Calculated properties

crystal, space group, theory, DOS(E_F) [per eV per atom]
TbIrIn, P-62m, r2SCAN, 0.62
La2CuAl6Si4, R-3m, r2SCAN, 0.24